Compound	Symmetry	Case	Theory	Remark	Result
La1 Pb1 Rh1	P-62m, No. 189	-	r²SCAN	-	colour CIELAB (L*) 76; colour CIELAB (a*) 1; colour CIELAB (b*) 1; colour CIELAB (C*) 1
Al7 Ge1 P7 S8 Si1 Zn8	R3m, No. 160	-	r2SCANh	-	volume 20 Å³ per atom
Au1 N1 Sc1 Ti2	P4/mmm, No. 123	-	r²SCAN	-	field gradient Vzz (Sc) -4.96 ×10²¹ V/m²; field gradient's asymmetry (Sc) 0.05; quadrupole coupling size (Sc) 26.4 MHz; highest NQR line (Sc) 5.65 MHz; field gradient Vzz (Ti) -8.90 ×10²¹ V/m²; field gradient's asymmetry (Ti) 0.26
MgCu2	Fd-3m	-	r²SCAN	-	unscreened plasma energy of free electrons 7.70 eV; lowest plasmon 11.10 eV; plasmonic quality −ε1/ε2 at 633 nm 1.5; sunlight absorbed by an opaque piece 18 %; daylight through a 10 nm film 38 %; mean interband ε2 from 800 to 2500 nm 21
Ba2LaF7	P21/c	-	r2SCAN shifted to the HSE06 gap	-	refractive index at long wavelengths 1.56; electronic permittivity 2.42; refractive index at 589 nm 1.57; birefringence at long wavelengths 0.022; birefringence at 589 nm 0.023; Abbe number 95
Al1 Cu1 Ni1 Zr1	F-43m, No. 216	-0.75% (001) biaxial strain	r²SCAN	without LO-TO splitting	highest zone-center phonon frequency 287 cm⁻¹
Co1 La2 O5	Pnma, No. 62	-	r2SCAN+U	-	states at the Fermi level per eV per atom of its element (La 5d) 0.017; states at the Fermi level per eV per atom of its element (La 4f) 0.015; states at the Fermi level per eV per atom of its element (Co 3d) 0.31; states at the Fermi level per eV per atom of its element (O 2p) 0.27
Ca1 Mg7 Zn5	Imm2, No. 44	-	r²SCAN	-	plasma frequency 5.12 eV; rms Fermi velocity 7.90 ×10⁵ m/s; resistivity times mean free path 15.8 ×10⁻¹⁶ Ω m²; lowest plasma frequency 4.79 eV; highest plasma frequency 5.66 eV; resistivity times mean free path along best axis 13.7 ×10⁻¹⁶ Ω m²